First-principles data

With DFT (r2SCAN), we obtain for rhombohedral Ag3NSeO3 in R3c, #161 a strongest Raman line of 734 cm-1, a strongest Raman line percent of area of 31, a strongest Raman line efficiency of 1600 ×10⁻⁹ per cm per sr, a total Raman efficiency of 5100 ×10⁻⁹ per cm per sr and a mean electronic permittivity of 5.13.
With DFT (r2SCAN), we obtain for NbNiGa in P63/mmc a quadrupole coupling size (Ni) of 2.82 MHz, a highest NQR line (Ni) of 1.41 MHz, a field gradient Vzz (Ga) of 8.05 ×10²¹ V/m², a field gradient's asymmetry (Ga) of 0.00, a quadrupole coupling size (Ga) of 33.3 MHz and a highest NQR line (Ga) of 16.6 MHz.
Calculations on V_{N}-P_{Si} in beta-Si3N4 with hybrid DFT (HSE06) (remark: P_Si–v_N can rearrange into a lower defect) yield a binding energy (positive if they attract) (Fermi level at the valence band's top) of -1.11 eV, a binding energy (positive if they attract) (Fermi level at mid-gap) of 2.25 eV and a binding energy (positive if they attract) (between neutral defects) of 4.09 eV.
With hybrid DFT (HSE06), we obtain for rhombohedral SnAs2Te4 in R-3m, #166 a calculated least direct gap of 0.50 eV, a calculated band gap with spin-orbit coupling of 0.21 eV and a calculated least direct gap with spin-orbit coupling of 0.43 eV.
Calculations on orthorhombic Cu2Au7Al2 in Immm, #71 with DFT (r2SCAN) yield an interband ε2 (3 eV) of 10 and an interband ε2 (5 eV) of 4.8.
With DFT (PBEsol), we obtain for orthorhombic Ti5Ta in Amm2, #38 a volume of 16.8 Å³/atom.
Calculations on GaPSe4 in C2221 with r²SCAN+rVV10 yield a formation energy of -0.30 eV/atom.
Calculations on N_{S} in orthorhombic BaTb2S4 in Pnma, #62 (growth environment most conducive to this defect, lattice site 4c (0.08, 0.25, 0.58)) with r²SCAN+rVV10 with HSE06 band edges (remark: further charges may be stable) yield a formation energy with Fermi level at valence band top (charge +2) of 1.11 eV, a formation energy with Fermi level at valence band top (charge +1) of 1.76 eV, a formation energy with Fermi level at valence band top (charge 0) of 2.40 eV and a formation energy with Fermi level at valence band top (charge -1) of 2.99 eV.